Q: What does r2SCAN meta-GGA give for 4H-Ge (P63/mmc)?
A: The conventional cell volume is 182.5 Å³ and the number of atoms in the cell is 8.

Task: estimate the DFT-LDA result for trigonal Al2Cu2Ru (P3m1, #156).
Answer: conventional cell volume (5 atoms) 69.47 Å³ and volume per atom 13.89 Å³

Q: What does r²SCAN+rVV10 give for monoclinic C17H15NS (P21, #4)?
A: The conventional cell volume (68 atoms) is 654.2 Å³.

Task: estimate the DFT (PBEsol) result for tetragonal rutile stannic oxide.
Answer: conventional cell volume 73.28 Å³, number of atoms in the cell 6 and volume per atom 12.21 Å³

Q: What does PET-OMat-S (machine-learned potential) give for orthorhombic Cr2MoSi6 (C222, #21)?
A: The conventional cell volume is 224.9 Å³ and the number of atoms in the cell is 18.

Task: estimate the r²SCAN+rVV10 result for tetragonal BeCaCd2Te4 (I-4, #82).
Answer: conventional cell volume (Z = 2) 529.0 Å³

Task: estimate the r²SCAN+D3(BJ) result for orthorhombic BiNiZr (Cmcm, #63).
Answer: conventional cell volume (12 atoms) 259.5 Å³

Q: What does r2SCAN meta-GGA give for orthorhombic ClCu4S3 (Pmn21, #31)?
A: The conventional cell volume is 287.8 Å³ and the number of atoms in the cell is 16.